DFT results

formula & space group & functional & result \\
\hline
YIrO3 & No. 148 & HSE06 & unit cell volume (hexagonal axes, Z = 6) 375.0 Å³; volume per atom 12.50 Å³ \\
Cs2MnI2Br4 & No. 139 & r2SCAN+U+rVV10 & unit cell volume (18 atoms) 636.1 Å³; volume per atom 35.34 Å³ \\
LiScTe2 & P-3m1 & r2SCAN+D3(BJ) & unit cell volume (4 atoms) 101.0 Å³ \\
cubic gallium phosphide & - & revPBE+D3 & unit cell volume 159.3 Å³; number of atoms in the cell 8 \\
Li2AuGa & No. 216 & MS2 & unit cell volume (Z = 4) 233.0 Å³; volume per atom 14.56 Å³ \\
CaLa2Hf & No. 164 & optB88-vdW & unit cell volume (4 atoms) 136.0 Å³ \\
Sr2PbZrO6 & No. 123 & PBEsol & unit cell volume 145.8 Å³; number of formula units Z 1; volume per atom 14.58 Å³ \\
Ta4GaSi & No. 125 & r²SCAN & unit cell volume 196.7 Å³; number of atoms in the cell 12; volume per atom 16.39 Å³ \\